r²SCAN run on In2SnSr5 in I4/mcm finished: mean Bader basin volume (Sr) = 25.6 Å³, mean Bader basin volume (In) = 53.3 Å³, mean Bader basin volume (Sn) = 75.9 Å³
r²SCAN run on Ca6MgAg5 in P2/m finished: elastic constant (C11) = 56.1 GPa, elastic constant (C12) = 29.8 GPa, elastic constant (C13) = 25.9 GPa, elastic constant (C22) = 51.2 GPa, elastic constant (C23) = 27.0 GPa, elastic constant (C33) = 56.1 GPa
r²SCAN+U shifted to the HSE06 gap run on InUCl4 in C2/c finished: onset of direct absorption at 1 per μm = 2.88 eV, calculated onset above band gap = 0.06 eV, onset of direct absorption at 10 per μm = 3.05 eV, direct absorption at 589 nm = 0.00 per μm, efficiency of an ideal solar cell 0.5 μm thick by direct absorption = 5.8 %
HSE run on CuNb3Ru4 in I4/mmm, -1.2% biaxial strain in the (001) plane finished: volume = 14.7 Å³/atom
r²SCAN with HSE06 band edges run on BaCF2O3Zn in P6_3/m, O vacancy defect (remark: further charges may be stable) finished: transition level above valence band (+2/0) = 2.77 eV, transition level below conduction band (+2/0) = 4.37 eV, transition level above valence band (0/-1) = 6.06 eV, transition level below conduction band (0/-1) = 1.09 eV, transition level above valence band (-1/-2) = 6.72 eV, transition level below conduction band (-1/-2) = 0.42 eV
r²SCAN run on orthorhombic barium disilicide, at 300 K finished: median free path (heat carriers) = 35 nm, median speed (heat carriers) = 2.2 km/s, median lifetime (heat carriers) = 15 ps
r²SCAN+rVV10 run on C13H11N3O5 in P21 finished: hole mass (at 2° from a) = 11 m_e
r²SCAN run on In5RhY in P4/mmm, (112) face finished: adsorption energy of O by r2SCAN = -1.11 eV, adsorption energy of CO by r2SCAN = -1.85 eV, adsorption energy of O less that of CO by r2SCAN = 0.736 eV
r²SCAN+rVV10 run on PtTe in P42/mmc finished: shear modulus = 15.1 GPa, Young's modulus = 43.1 GPa, Poisson ratio = 0.43, density = 10.2 g/cm³, hydrostatic bulk modulus = 89.8 GPa, universal anisotropy index = 11
r²SCAN shifted to the HSE06 gap run on GdLiOS in P4/nmm finished: refractive index at long wavelengths = 2.19, electronic permittivity = 4.79, refractive index at 589 nm = 2.26, birefringence at long wavelengths = 0.077, birefringence at 589 nm = 0.086, Abbe number = 23
SCAN run on eulytine (bismuth orthosilicate) finished: lattice constant a = 10.281 Å [measured: a = 10.294 Å (eulytite)]
r²SCAN run on C3ScW2Y in Cm finished: absorption of a small sphere in water (400 to 700 nm) = 18 μm²/μm³, absorption of a small sphere in water (700 to 1350 nm) = 6.0 μm²/μm³